Calculated properties

compound; space group; theory; small-sphere absorption in water over the 400–700 nm range [μm²/μm³]; small-sphere absorption in water over the 700–1350 nm range [μm²/μm³]
NiAuAs2; P-3m1; r²SCAN; 14; 3.4
Pd2TaIn; #123; r²SCAN; 18; 6.3
Pt15Zn4Sb; #123; r²SCAN; 12; 3.8
AgAu5Zn2; Immm; r²SCAN; 26; 2.5